Crystal	Space group	Theory	Result
SSc₄	R-3m	r²SCAN+SOC	unit-cell volume (hexagonal axes) 342.4 Å³; number of formula units Z 3
LiMn₃N	Pm-3m	r²SCAN	unit-cell volume 62.60 Å³; number of atoms in the cell 5
Bi	P4/nmm	rSCAN	unit cell volume 69.02 Å³; number of atoms in the cell 2
Ni₅Zn₃	Cmmm	r²SCAN	unit cell volume (Z = 2) 180.5 Å³
MnNi5In4	P4/mmm	PBEsol	cell volume 142.7 Å³; number of formula units Z 1
AsGa₃InN₃	Cm	LDA	conventional cell volume (16 atoms) 231.4 Å³
InGaSb2	P3m1	PBE	volume of the conventional unit cell (4 atoms) 133.0 Å³
CdMoO₆Te	P-42₁m	rVV10	unit cell volume 259.9 Å³; number of atoms in the cell 18
h-MgO	P63/mmc	PBEsol	volume of the conventional unit cell (Z = 2) 44.40 Å³
AsBa₂PZn	Ima2	PET-MAD-S 1.6+D3(BJ) (machine-learned potential)	unit cell volume 575.6 Å³; number of formula units Z 4
B₆MnTi₂	R-3m	MACE-MPA-0 (machine-learned potential)	cell volume V (hexagonal axes, Z = 3) 220.1 Å³
Fe2CoMn	R3m	PET-OMat-S (machine-learned potential)	unit cell volume (hexagonal axes, Z = 3) 124.2 Å³
MgRh2NiC	P4/mmm	r²SCAN	unit-cell volume 61.56 Å³; number of atoms in the cell 5
Al₅Ni₃PtRu	P4mm	PET-OMat-S (machine-learned potential)	unit cell volume (10 atoms) 128.9 Å³; volume per atom 12.89 Å³
HfTiGe2	R-3m	r²SCAN	unit-cell volume (hexagonal axes, 12 atoms) 222.9 Å³; volume per atom 18.58 Å³
CdI₄V	C2/m	HSE06+D3(BJ)	conventional cell volume 387.1 Å³; number of atoms in the cell 12
CrMo₇O₄₈Ta₁₆	P-1	r²SCAN+U	volume of the conventional unit cell (Z = 1) 892.8 Å³
Hg₂NaSn₂Sr	P-6m2	r²SCAN	unit-cell volume 162.7 Å³; number of formula units Z 1
InAl4Sb2P3	Cm	HSE06	unit cell volume 492.8 Å³; number of formula units Z 2; volume per atom 24.64 Å³
HfZn	Cmcm	r²SCAN	unit-cell volume 144.9 Å³; number of formula units Z 4
Cu₂GaInTe₄	I-4	r²SCAN+rVV10	unit cell volume 453.4 Å³; number of formula units Z 2; volume per atom 28.34 Å³
InSb2Te4	R-3m	rev-vdW-DF2	unit-cell volume (hexagonal axes, 21 atoms) 667.6 Å³
AuMgSc₂	P4/mmm	HSE06	cell volume (4 atoms) 84.61 Å³; volume per atom 21.15 Å³
2H-Si₀.₅Ge₀.₅	-	GFN1-xTB (tight binding)	unit cell volume 92.63 Å³; number of atoms in the cell 4; volume per atom 23.16 Å³